First-principles data

dicobalt silicide (P63/mmc, #194) was studied in DFT (r2SCAN), where its unit cell volume equals 62.04 Å³ and its number of formula units Z equals 2.